Simulation summary

r2SCAN meta-GGA gives AuIn2 with Zn on 1 of 7 Au sites and Bi on 6 of 14 In sites (remark: it fails the test of stability) a volume change on formation from the elements of 0.481 %, a ΔfH of -0.114 eV/atom and a formation energy relative to competing phases of 0.089 eV/atom.
r2SCAN meta-GGA predicts that CuSn with platinum occupying 2 out of 10 copper sites and antimony occupying 2 out of 10 tin sites has a volume change on formation from the elements of -5.97 %, a ΔfH of -0.177 eV/atom and a formation energy relative to competing phases of 0.012 eV/atom.
r2SCAN meta-GGA predicts that Cu9Al4 with 6 of 16 Al atoms replaced by Sn (remark: it fails the test of stability) has a volume change on formation from the elements of -6.33 %, a ΔfH of -0.1139 eV/atom and a formation energy relative to competing phases of 0.0534 eV/atom.
r2SCAN meta-GGA predicts that Ag9In4 with Au on 7 of 36 Ag sites and Ga on 5 of 16 In sites (remark: it fails the test of stability) has a volume change on formation from the elements of -5.51 %, a ΔfH of -0.0809 eV/atom and a formation energy relative to competing phases of 0.039 eV/atom.
r2SCAN meta-GGA gives Cu6Sn5 with Au on 6 of 12 Cu sites a volume change on formation from the elements of -2.25 %, a ΔfH of -0.1015 eV/atom and a formation energy relative to competing phases of 0.027 eV/atom.
r2SCAN meta-GGA predicts that AgZn with 5 of 10 Ag atoms replaced by Co (remark: it fails the test of stability) has a volume change on formation from the elements of -2.94 %, a ΔfH of 0.0194 eV/atom and a formation energy relative to competing phases of 0.0606 eV/atom.
r2SCAN meta-GGA gives Co2Zn11 with Ni on 2 of 4 Co sites a volume change on formation from the elements of -4.79 %, a ΔfH of -0.1229 eV/atom and a formation energy relative to competing phases of -0.0045 eV/atom.
r2SCAN meta-GGA predicts that Ag9In4 with Pt on 7 of 36 Ag sites and Zn on 3 of 16 In sites (remark: it fails the test of stability) has a volume change on formation from the elements of -4.86 %, a ΔfH of -0.165 eV/atom and a formation energy relative to competing phases of 0.080 eV/atom.
r2SCAN meta-GGA gives Cu9Al4 with Fe on 4 of 36 Cu sites and Ga on 2 of 16 Al sites (remark: it fails the test of stability) a volume change on formation from the elements of -4.17 %, a ΔfH of -0.164 eV/atom and a formation energy relative to competing phases of 0.053 eV/atom.
r2SCAN meta-GGA gives FeSn2 with Al on 8 of 16 Sn sites (remark: it fails the test of stability) a volume change on formation from the elements of -6.63 %, a ΔfH of -0.0197 eV/atom and a formation energy relative to competing phases of 0.091 eV/atom.
r2SCAN meta-GGA gives PtAl with palladium occupying 1 out of 12 platinum sites and gallium occupying 6 out of 12 aluminum sites a volume change on formation from the elements of -10.6 %, a ΔfH of -0.894 eV/atom and a formation energy relative to competing phases of -0.0025 eV/atom.
r2SCAN meta-GGA predicts that Cu11Sb3 with 3 of 6 Sb atoms replaced by Bi (remark: it fails the test of stability) has a volume change on formation from the elements of -9.99 %, a ΔfH of 0.1414 eV/atom and a formation energy relative to competing phases of 0.1414 eV/atom.
r2SCAN meta-GGA predicts that Ag2Ga with 2 of 9 Ga atoms replaced by Sn has a volume change on formation from the elements of -5.84 %, a ΔfH of 0.0108 eV/atom and a formation energy relative to competing phases of 0.022 eV/atom.
r2SCAN meta-GGA gives Au3In with 3 of 6 In atoms replaced by Ga (remark: it fails the test of stability) a volume change on formation from the elements of -2.63 %, a ΔfH of -0.0994 eV/atom and a formation energy relative to competing phases of 0.027 eV/atom.
r2SCAN meta-GGA gives Ag3In with 1 of 5 In atoms replaced by Sb a volume change on formation from the elements of -6.16 %, a ΔfH of -0.0174 eV/atom and a formation energy relative to competing phases of 0.035 eV/atom.
r2SCAN meta-GGA gives Cu3Sn with Au on 6 of 30 Cu sites a volume change on formation from the elements of -7.69 %, a ΔfH of -0.01024 eV/atom and a formation energy relative to competing phases of 0.060 eV/atom.
r2SCAN meta-GGA gives bulk Co3Sn2 a volume change on formation from the elements of -12.1 %, a ΔfH of 13.95 kJ/mol, a formation energy relative to competing phases of 18.5 kJ/mol, a Young modulus of 132 GPa, a bulk modulus B of 124 GPa and a modulus of rigidity (G) of 50 GPa.
r2SCAN meta-GGA predicts that Au7In3 with 2 of 18 In atoms replaced by Sb (remark: it fails the test of stability) has a volume change on formation from the elements of -4.12 %, a ΔfH of -0.138 eV/atom and a formation energy relative to competing phases of 0.017 eV/atom.
r2SCAN meta-GGA gives Pd3Sn with Ag on 6 of 15 Pd sites and Pb on 1 of 5 Sn sites (remark: it fails the test of stability) a volume change on formation from the elements of -8.85 %, a ΔfH of -0.2957 eV/atom and a formation energy relative to competing phases of 0.0787 eV/atom.
r2SCAN meta-GGA gives bulk Pt2Ga a volume change on formation from the elements of -10.05 %, a ΔfH of -165.99 kJ/mol, a formation energy relative to competing phases of -6.18 kJ/mol, a Young modulus of 198.200 GPa, a bulk modulus B of 210.0 GPa and a modulus of rigidity (G) of 73.8 GPa.
r2SCAN meta-GGA predicts that Cu6Sn5 with nickel occupying 5 out of 12 copper sites and zinc occupying 5 out of 10 tin sites (remark: it fails the test of stability) has a volume change on formation from the elements of -1.22 %, a ΔfH of -0.0715 eV/atom and a formation energy relative to competing phases of 0.1016 eV/atom.
r2SCAN meta-GGA gives bulk NiGa5 a volume change on formation from the elements of -11.3 %, a ΔfH of -88.8 kJ/mol, a formation energy relative to competing phases of 14.4 kJ/mol, a Young modulus of 136 GPa, a bulk modulus B of 91 GPa and a modulus of rigidity (G) of 55 GPa.
r2SCAN meta-GGA predicts that Cu9Ga4 with Ni on 11 of 36 Cu sites and Zn on 8 of 16 Ga sites has a volume change on formation from the elements of -6.82 %, a ΔfH of -0.1410 eV/atom and a formation energy relative to competing phases of 0.0337 eV/atom.
r2SCAN meta-GGA predicts that Au3In2 with 5 of 12 Au atoms replaced by Ag has a volume change on formation from the elements of 1.02 %, a ΔfH of -0.1946 eV/atom and a formation energy relative to competing phases of 0.0034 eV/atom.